Simulation summary

| crystal | space group | functional | d_NN(Pt–Ga) [Å] |
|---|---|---|---|
| Pt3Ga4 | C2/m | r²SCAN | 2.45 |